[DFT (PBEsol)] tilasite (AsCaFMgO4): lowest optical phonon at the zone centre (negative if imaginary) = 44.00 cm⁻¹, mean electronic relative permittivity = 3.019, long-wavelength refractive index (mean over directions) = 1.738; vs experimental value: refractive index = 1.66 (tilasite, single crystal, at 589 nm, single listed index)